DFT results

Calculations on Ba2InVO6 (P4mm) with at 0 K, r²SCAN+rVV10 yield a largest clamped Pockels coefficient r of 4.74 pm/V, a largest clamped n³r of 50.3 pm/V and a clamped n³r over the permittivity along the field in the best direction of 1.55 pm/V.